Calculated properties

According to DFT (r2SCAN), Mo₃Ga₂B₄ (Pmmm, No. 47) has a ρ of 7.41 g/cm³, a cohesive energy per atom of 5.58 eV per atom and a D(EF) of 0.398 per eV per atom.

At the DFT (r2SCAN) level, Y6CO5 (C2/m) shows an absorptive part of the interband relative permittivity at 0.5 eV of 64, an absorptive part of the interband relative permittivity at 0.75 eV of 15, an absorptive part of the interband relative permittivity at 1 eV of 5.9, an absorptive part of the interband relative permittivity at 1.25 eV of 3.0, an absorptive part of the interband relative permittivity at 1.5 eV of 1.7 and an absorptive part of the interband relative permittivity at 2 eV of 0.89.

At the RPBE level, the (101̄2) facet of Hf₂Co₃Ga (P6₃/mmc, No. 194) shows a non-dissociative N₂ adsorption energy with the RPBE functional of -0.78 eV.

At the r2SCAN+rVV10 level, Nb₃I₇Cl (P3m1, No. 156) shows a distance to the convex hull of 21 meV/atom, a cohesive energy per atom of 3.65 eV per atom, a ρ of 5.85 g/cm³ and a formation energy with SOC of -0.748 eV per atom.

According to DFT (r2SCAN), CrRh₁₂Zn₃ (P4/mmm, No. 123) (in the CrPt₁₂Zn₃ lattice) has a density of states within about 0.4 eV of the Fermi energy of 1.114 states/eV per atom, a spin polarisation near the Fermi level of 10.16 % and a largest atomic spin magnetic moment of 2.781 μ_B.

According to hybrid DFT (HSE06), DyTaO₄ (P2/c, No. 13) (remark: 4f moments left out) has a magnetic moment of 0.00 Bohr magnetons per atom.

According to DFT (LDA), Ni₂B (P6₃/mmc, No. 194) has a density of states within about 0.4 eV of the Fermi energy of 0.594 states/eV per atom.

At the BLYP level, a neutral Lu interstitial in La2YLuO6 (R3) (30-atom cell, from the pure elements) (remark: doubtful: it includes the strain energy of another functional's geometry) shows a formation enthalpy of 4.12 eV.

At the r2SCAN+SOC level, InSBr (P2₁/c, No. 14) shows a valence-band spin-splitting energy of 0.00 meV, a valence-band spin-splitting constant of 0.00 eV Å, a spin-orbit-induced spin splitting in the conduction band of 0.00 meV and a coefficient α of the linear-in-k spin splitting in the conduction band of 0.00 eV Å.

According to SevenNet-l3i5 (machine-learned potential), RbCrS₂ (R3m, No. 160) (-2% (101̄0) biaxial strain) has a lowest optical phonon frequency at Γ (imaginary shown as negative) of 79.95 1/cm.

At the mTASK level, Ba2Sr2HfSnS8 (Pm) shows a calculated electronic band gap of 3.90 eV.

At the DFT (r2SCAN) level, IrPdB (P21/m) shows an absorptive part of the interband relative permittivity at 0.5 eV of 40, an absorptive part of the interband relative permittivity at 0.75 eV of 36, an absorptive part of the interband relative permittivity at 1 eV of 28, an absorptive part of the interband relative permittivity at 1.25 eV of 26, an absorptive part of the interband relative permittivity at 1.5 eV of 22 and an absorptive part of the interband relative permittivity at 2 eV of 17.

According to r2SCAN+rVV10, ordered Mg₀.₂₅Cd₀.₇₅Te (P4̄3m, No. 215) has an upper limit of the phonon spectrum of 263 1/cm, an ωLO,max at Γ of 263 1/cm, a phonon band center of 116 1/cm, a Debye temp. (from avg. phonon frequency) of 223 K, a largest phonon DOS gap of 87 1/cm and an E_ZPE of 21.6 meV/atom.

At the MVS level, Rb₂K₂CdBi₂ (R3̄m, No. 166) (+2% (101̄0) biaxial strain) shows a calculated electronic band gap of 1.24 eV.

According to DFT (r2SCAN), the (110) surface of TiSn2O6 (P42/mnm) has a valence band maximum below the vacuum level of 7.69 eV.

At the r2SCAN with HSE06 band edges level, aluminum incorporated on the titanium sublattice (Al_Ti) in Mg₆TiO₈ (Fm3̄m, No. 225) (remark: further charges may be stable) shows a ZPL position for electron capture by a center of charge 0 of 3.96 eV, a dFC (electron capture, initial charge state 0) of 1.47 eV, a ⟨ħω⟩ (e⁻ capture, initial q = 0) of 63 meV, a HR factor S, lower limit (e⁻ capture, charge state 0) of 23.1, a classical CC-diagram barrier to nonradiative electron trapping by a defect of charge 0 of 1.06 eV and a photoluminescence peak energy for radiative recombination of a conduction-band electron with the defect in charge state 0 of 2.50 eV.

At the DFT (r2SCAN) level, ordered Sn₀.₅Ge₀.₅ (F4̄3m, No. 216) shows a Re εr at 633 nm wavelength of 10 and an imaginary part of the dielectric function at 633 nm of 17.

At the DFT (PBEsol) level, CeCoGeH (P4/nmm, No. 129) shows a density of states within about 0.2 eV of the Fermi energy of 1.306 states/eV per atom.

According to PBEsol+DMFT, the (110) surface of PdNi4 (I4/m) (12.0 Å film) has a largest local d moment surviving at long times in the paramagnet of 0.866 μ_B and a max. d-shell μ_inst of 1.043 μ_B.

According to DFT (r2SCAN), the (113̄) facet of Co₂Ni₁₃ (P1̄, No. 2) has a work function Φ of 4.92 eV.

According to DFT (r2SCAN), TiSi3 on amorphous ZrO2 (remark: a learned potential made the glass) has a workfunction of the detached gate metal of 4.220 eV and an unrelaxed work of separation of 1.890 J/m².

According to r2SCAN+U+rVV10, WHBr₆ (P1̄, No. 2) has an average volume of tungsten atoms by Bader partitioning of 13.3 Å^3, an average volume of hydrogen atoms by Bader partitioning of 3.5 Å^3 and an average volume of bromine atoms by Bader partitioning of 33.5 Å^3.

At the r2SCAN+rVV10 level, BaGa₂Te₂S₂ (Cccm, No. 66) (T = 300 K) shows a κL ∥ a (within one 100 nm grain) of 1.9 W/(m K), a b-axis lattice thermal conductivity of a single 100 nm grain of 0.93 W/(m K) and a grain-interior phonon thermal conductivity parallel to c at 100 nm grain size of 0.73 W/(m K).

At the r2SCAN+U level, Li2MnF5 (C2/c) shows a mean onsite force constant of the lithium atoms of 54 N/m, a mean onsite force constant of the manganese atoms of 431 N/m and a mean onsite force constant of the fluorine atoms of 121 N/m.